First-principles data

r2SCAN run on tetragonal CuIn₂S₄ (I4̄) finished: average frequency weighted by the Cu partial VDOS = 133 1/cm, average frequency weighted by the In partial VDOS = 117 1/cm, average frequency weighted by the S partial VDOS = 234 1/cm